CuHg2InS4 (Pmn21, no. 31), holes by r²SCAN+SOC (remark: The undoped crystal's own electrons and holes change the coefficient by 10 μV/K or more up to 10¹⁹ per cm³ at 300 K, up to 10²⁰ at 600 K and up to 10²⁰ at 900 K, and the second set's often at heavier doping and lower temperature too. Those values, of which some even have their sign reversed, hang on the gap, and on giving electrons and holes the same relaxation time. r2SCAN usually makes a gap too narrow. HSE06 gives these bands a gap of 0.73 eV) => thermopower S with 1e+18 carriers/cm³ at 300 K -72 μV/K, thermopower S with 1e+19 carriers/cm³ at 300 K 102 μV/K, thermopower S with 1e+20 carriers/cm³ at 300 K 193 μV/K, thermopower S with 1e+21 carriers/cm³ at 300 K 73 μV/K